Calculated properties

SevenNet-l3i5 (machine-learned potential) gives IrCu2Al (space group Cmmm) a unit cell volume (8 atoms) of 107.2 Å³. r²SCAN+rVV10 predicts that Hg2In2Li (space group I4/mmm) has a unit cell volume (10 atoms) of 219.6 Å³ and a volume per atom of 21.96 Å³. r2SCAN predicts that C4HfNb3 (space group Cmmm) has a volume of the unit cell (Z = 2) of 184.4 Å³ and a volume per atom of 11.52 Å³. PBEsol predicts that L12 FeNi3 (space group Pm-3m) has a conventional cell volume (4 atoms) of 42.38 Å³. PBE predicts that BaO6SrTiZr (space group F-43m) has a unit cell volume of 546.7 Å³ and a number of formula units Z of 4. MACE-MPA-0 (machine-learned potential) gives HfZr3O8 (space group P1) a unit cell volume of 146.1 Å³ and a number of formula units Z of 1. r2SCAN predicts that IrLa5Ru2 (space group I4/mcm) has a volume of the conventional unit cell (Z = 4) of 831.0 Å³. HSE06 predicts that MgS3TeZn3 (space group P3m1) has a unit cell volume of 182.5 Å³, a number of formula units Z of 1 and a volume per atom of 22.82 Å³. r2SCAN gives Bi2FeHf4 (space group I4/mcm) a cell volume of 632.2 Å³ and a number of formula units Z of 4. r2SCAN predicts that AgAl2AuCa (space group P4/nmm) has a unit cell volume of 202.7 Å³ and a number of atoms in the cell of 10. PBEsol predicts that pyrite-type iron ditelluride has a conventional cell volume (12 atoms) of 235.0 Å³. PBEsol predicts that As2Ga3In2Sb3 (space group R3m) has a volume of the unit cell (hexagonal axes) of 854.5 Å³ and a number of atoms in the cell of 30. SevenNet-l3i5 (machine-learned potential) gives MgO4V2 (space group Imma) a conventional cell volume of 312.9 Å³, a number of atoms in the cell of 28 and a volume per atom of 11.18 Å³. PBEsol predicts that InSe (space group I4/mmm) has a unit cell volume of 257.9 Å³ and a number of atoms in the cell of 8. r2SCAN gives Ba2PtGe (space group Amm2) a volume of the conventional unit cell of 255.6 Å³ and a number of atoms in the cell of 8. PBEsol gives GaHgVZn (space group Pmma) a unit-cell volume (8 atoms) of 123.3 Å³.